Ni5CuAl4 (space group P4/mmm, No. 123) by MACE-MPA-0 (machine-learned potential) -> cell volume V (10 atoms) 118.8 Å³
Th2IrSi3 (space group P6/mmm, No. 191) by r2SCAN meta-GGA -> cell volume V (12 atoms) 248.5 Å³, volume per atom 20.71 Å³